Simulation summary

BaHgSbH in P3m1 / HSE06 hybrid DFT / calculated smallest direct gap: 0.53 eV / calculated E_g^SOC: 0.30 eV / calculated direct gap E_g,dir with spin-orbit coupling included: 0.30 eV
Ba5Er2Al2ZrO13 in P63/mmc / r2SCAN meta-GGA / average atomic basin volume of barium from Bader analysis: 25.4 Å³ / average atomic basin volume of erbium from Bader analysis: 12.1 Å³ / average atomic basin volume of aluminum from Bader analysis: 3.5 Å³ / average atomic basin volume of zirconium from Bader analysis: 9.7 Å³ / average atomic basin volume of oxygen from Bader analysis: 16.0 Å³
P63/mmc WS2(0001) on C2/c Ta2O5(100) / r2SCAN+rVV10 with HSE06 band edges / valence band offset E_v(WS2) − E_v(Ta2O5): 3.15 eV / conduction band offset E_c(WS2) − E_c(Ta2O5): -0.0331 eV
Rb3Zr2P5S18 in No. 9 / r2SCAN+rVV10 / compression modulus: 15 GPa
Li3FeN2 in Ibam, at 600 K / r2SCAN meta-GGA / κ_ph: 5.9 W m-1 K-1 / κ_lat without phonon-isotope scattering: 6.0 W m-1 K-1 / lattice thermal conductivity at a grain size of 100 nm: 5.3 W m-1 K-1 / lattice component of thermal diffusivity: 1.4 mm²/s / C_V: 4.14 MJ/(m³ K) / anharmonic phonon linewidth as a percentage of phonon frequency (weighted by heat capacity): 7.1
Ga2TeSe2 in No. 109, electron carriers / HSE06 + SOC / 600 K Seebeck coefficient when doped to 1e+18 carriers per cubic centimeter: -600 uV/K / 600 K Seebeck coefficient when doped to 1e+19 carriers per cubic centimeter: -403 uV/K / 600 K Seebeck coefficient when doped to 1e+20 carriers per cubic centimeter: -217 uV/K / 600 K Seebeck coefficient when doped to 1e+21 carriers per cubic centimeter: -77 uV/K
LaAu2GeSi in I4mm / r2SCAN meta-GGA / magnitude of the Ge quadrupole coupling constant: 15.7 MHz / highest ν_NQR(Ge): 2.62 MHz / silicon electric field gradient (EFG) asymmetry parameter: 0.00
Na2CdGeTe2Se2 in No. 5 / optPBE-vdW / calculated electronic band gap: 0.52 eV
Zr2NiZn in No. 123 / r2SCAN meta-GGA (remark: metallic, and in good metals electrons carry most of the heat) / B/G ratio: 3.07 / longitudinal speed of sound: 4.88 km/s / transverse wave speed c_T: 2.32 km/s / v_m: 2.61 km/s / characteristic Debye temperature Θ: 300 K / κ_L,min: 0.79 W m-1 K-1
LiTl2MoF6 in Fm-3m / r2SCAN+U / principal EFG component V_zz at the Li site: 0.00 ×10²¹ V/m² / principal EFG component V_zz at the Tl site: 0.00 ×10²¹ V/m² / principal EFG component V_zz at the Mo site: 0.00 ×10²¹ V/m² / principal EFG component V_zz at the F site: 7.27 ×10²¹ V/m² / fluorine electric field gradient (EFG) asymmetry parameter: 0.00
CaBi4Si3O13 in P63, temperature: 300 / Boltzmann equation in PET-MAD, on a structure that the potential relaxed and DFT didn't / mode-averaged relative phonon linewidth ⟨Γ/ω⟩ (MLFF + BTE, 300 K): 12.59 %
As2Se3 (arsenic(III) selenide) in No. 166 / r2SCAN+rVV10 / valence-band separation E_v1 − E_v2: 0.30 eV
Y3ScO6 in No. 36, Zr_Sc center / r2SCAN with HSE06 band edges / 0–0 transition energy for hole capture starting from charge state 0: 4.44 eV / Franck–Condon shift for hole capture at charge 0: 1.12 eV / mean energy of the phonons coupled to hole capture by a centre of charge 0: 58 meV / lower bound to the Huang-Rhys S factor for hole capture at a centre in charge state 0: 19.3 / classical barrier height E_b for nonradiative h⁺ capture at q = 0: 2.46 eV / peak emission energy E_em for hole capture at charge 0 (if radiative): 3.32 eV
A-lanthanum(III) oxide, F_O center, site 1a at 0 0 0, in the growth that favours it most / r2SCAN with HSE06 band edges (remark: further charges may be stable) / defect formation energy at mid-gap: -1.39 eV
non-crystalline S0.4As0.37Ga0.23 / r2SCAN+rVV10 (remark: a learned potential made the glass) / high-frequency dielectric constant ε_∞: 8.05 / static dielectric constant κ: 13.3
NbSi7C8 in No. 156 / GGA-PBEsol / mean density of states in a window of roughly ±0.4 eV centred on E_F: 0.128 states/eV per atom
ScAgF4 in P4/mmm / r2SCAN+D3(BJ)-ATM / volume: 12.5 Å3/atom
MgGa2O4 (magnesium gallate) in No. 160 / r2SCAN + SOC / r2SCAN band gap with spin-orbit coupling: 3.31 eV
KCu4S3 in P4/mmm / r2SCAN meta-GGA / net magnetization: 0.00 μ_B/atom
Al5P2As3 in No. 119 / r2SCAN meta-GGA / formation energy: -0.67 eV per atom
Pt2RhSi in No. 12 / r2SCAN meta-GGA / mean Bader charge on platinum atoms: -0.63 e / mean Bader charge on rhodium atoms: -0.27 e / mean Bader charge on silicon atoms: 1.53 e
VTi2SiC4 in No. 156, on the lattice of TaTi2SiC4 / r2SCAN meta-GGA / average nearest-neighbor distance: 1.987 angstrom / average of the 4 shortest interatomic distances from the V site: 1.992 angstrom
GeTe2 (germanium ditelluride) in No. 122 / r2SCAN + SOC (remark: The undoped crystal's own electrons and holes change the coefficient by 10 μV/K or more up to 10¹⁹ per cm³ at 600 K and up to 10²⁰ at 900 K, and the second set's often at heavier doping and lower temperature too. Those values, of which some even have their sign reversed, hang on the gap, and on giving electrons and holes the same relaxation time. r2SCAN usually makes a gap too narrow. HSE06 gives these bands a gap of 0.61 eV) / undoped electrical conductivity over relaxation time at 300 K: 0.011 ×10¹⁸ per Ω m s / undoped electrical conductivity over relaxation time at 600 K: 0.32 ×10¹⁸ per Ω m s / undoped electrical conductivity over relaxation time at 900 K: 1.4 ×10¹⁸ per Ω m s
FeCo4Ni8 in No. 12 / MEAM (force field) (remark: without LO-TO splitting) / highest-frequency Γ mode without LO–TO splitting: 311 1/cm